At the r²SCAN + SOC level, holes in Sr5P3F [P63/mcm] shows a 900 K Seebeck coefficient when doped to 1e+18 carriers per cubic centimeter of 482 μV/K, a 900 K Seebeck coefficient when doped to 1e+19 carriers per cubic centimeter of 288 μV/K and a 900 K Seebeck coefficient when doped to 1e+20 carriers per cubic centimeter of 123 μV/K.
According to HSE06 + SOC, free carriers (electrons) in orthorhombic GaBF₄ [Pnma, no. 62] has a 900 K Seebeck coefficient when doped to 1e+18 carriers per cubic centimeter of -690 μV/K, a 900 K Seebeck coefficient when doped to 1e+19 carriers per cubic centimeter of -492 μV/K, a 900 K Seebeck coefficient when doped to 1e+20 carriers per cubic centimeter of -298 μV/K and a 900 K Seebeck coefficient when doped to 1e+21 carriers per cubic centimeter of -128 μV/K.
At the HSE06 + SOC level, free carriers (electrons) in monoclinic Ca₃V₂O₈ [C2/m, no. 12] shows a 900 K Seebeck coefficient when doped to 1e+18 carriers per cubic centimeter of -791 μV/K, a 900 K Seebeck coefficient when doped to 1e+19 carriers per cubic centimeter of -593 μV/K, a 900 K Seebeck coefficient when doped to 1e+20 carriers per cubic centimeter of -395 μV/K and a 900 K Seebeck coefficient when doped to 1e+21 carriers per cubic centimeter of -200 μV/K.
At the r²SCAN + SOC level, free carriers (electrons) in 4H-SnSe₂ (remark: The undoped crystal's own electrons and holes change the coefficient by 10 μV/K or more up to 10¹⁸ per cm³ at 600 K and up to 10¹⁹ at 900 K, and the second set's often at heavier doping and lower temperature too. Those values hang on the gap, and on giving electrons and holes the same relaxation time. r2SCAN usually makes a gap too narrow. HSE06 gives these bands a gap of 1.03 eV) shows a 900 K Seebeck coefficient when doped to 1e+18 carriers per cubic centimeter of -349 μV/K, a 900 K Seebeck coefficient when doped to 1e+19 carriers per cubic centimeter of -378 μV/K, a 900 K Seebeck coefficient when doped to 1e+20 carriers per cubic centimeter of -217 μV/K and a 900 K Seebeck coefficient when doped to 1e+21 carriers per cubic centimeter of -85 μV/K.
At the r²SCAN + SOC level, free carriers (electrons) in cubic In₃GaP₄ [P4̄3m, no. 215] shows a 900 K Seebeck coefficient when doped to 1e+18 carriers per cubic centimeter of -398 μV/K, a 900 K Seebeck coefficient when doped to 1e+19 carriers per cubic centimeter of -225 μV/K and a 900 K Seebeck coefficient when doped to 1e+20 carriers per cubic centimeter of -116 μV/K.
According to r²SCAN + SOC, holes in CsHSi2O5 [Pnma] (remark: The holes are so heavy that they may hop rather than move in bands, which the calculation assumes) has a 900 K Seebeck coefficient when doped to 1e+18 carriers per cubic centimeter of 841 μV/K, a 900 K Seebeck coefficient when doped to 1e+19 carriers per cubic centimeter of 642 μV/K, a 900 K Seebeck coefficient when doped to 1e+20 carriers per cubic centimeter of 444 μV/K and a 900 K Seebeck coefficient when doped to 1e+21 carriers per cubic centimeter of 246 μV/K.
According to r²SCAN + SOC, free carriers (electrons) in monoclinic Y₂Ge₂O₇ [C2/m, no. 12] has a 900 K Seebeck coefficient when doped to 1e+18 carriers per cubic centimeter of -538 μV/K, a 900 K Seebeck coefficient when doped to 1e+19 carriers per cubic centimeter of -341 μV/K and a 900 K Seebeck coefficient when doped to 1e+20 carriers per cubic centimeter of -159 μV/K.
At the HSE06 + SOC level, free carriers (electrons) in hexagonal Ba₂InAlO₅ [P6₃/mmc, no. 194] shows a 900 K Seebeck coefficient when doped to 1e+18 carriers per cubic centimeter of -537 μV/K, a 900 K Seebeck coefficient when doped to 1e+19 carriers per cubic centimeter of -340 μV/K and a 900 K Seebeck coefficient when doped to 1e+20 carriers per cubic centimeter of -156 μV/K.